Computed values

Task: estimate the r²SCAN+rVV10 result for Fm-3m Pt(111) on R-3c RhF3(01-12).
Answer: closest atomic contact across the interface 2.06 Å and interface dipole Δ -2.16 eV